| compound | space group | functional | result |
|---|---|---|---|
| rhombohedral HgMnSSe | R3m | DFT (PBEsol) | volume of the conventional unit cell (hexagonal axes) 241.6 Å³; number of formula units Z 3 |
| zinc blende MgS | - | r2SCAN meta-GGA | volume of the conventional unit cell (8 atoms) 181.6 Å³ |